Simulation summary

BLYP run on Sn3Ge12C [P3m1] finished: DOS within ~0.4 eV of E_F = 0.159 states/eV per atom
PBEsol run on Mn2FeIr [Fm-3m] finished: DOS within ~0.4 eV of E_F = 1.050 states/eV per atom, near-E_F spin polarization = 65.13 %, highest spin magnetic moment among all atomic sites = 2.531 μB, energy relative to the composition-weighted average of Fe3Ir and Mn3Ir in their Fm-3m forms = 21.63 meV/atom